Pd2TiGe (I4/mmm)
functional: DFT-r2SCAN
partial DOS of Pd 4d states at EF per eV and Pd atom: 0.20
partial DOS of Ti 3d states at EF per eV and Ti atom: 0.44
partial DOS of Ge 4s states at EF per eV and Ge atom: 0.026
partial DOS of Ge 4p states at EF per eV and Ge atom: 0.16

TlAg5F6 (C2/m)
functional: r2SCAN with spin–orbit coupling
spin-splitting energy ΔE (VB): 0.00 meV
linear spin-splitting coefficient for holes: 0.00 eV Å
spin splitting of the conduction band: 0.00 meV
conduction-band spin-splitting coefficient α: 0.00 eV Å

AuGa₅Ti₆ (Immm)
functional: DFT-r2SCAN
bulk elastic modulus: 126 GPa

BeCdSn2As4 (I-4), at 300 K
functional: r2SCAN+rVV10
lattice thermal conductivity (kL): 12 W/mK
monoisotopic lattice thermal conductivity: 13 W/mK
κL at 100 nm grain size: 4.8 W/mK
lattice component of thermal diffusivity: 7.9 mm²/s
isochoric heat capacity per unit volume: 1.53 MJ/(m³ K)
anharmonic phonon linewidth as a percentage of phonon frequency (weighted by heat capacity): 0.55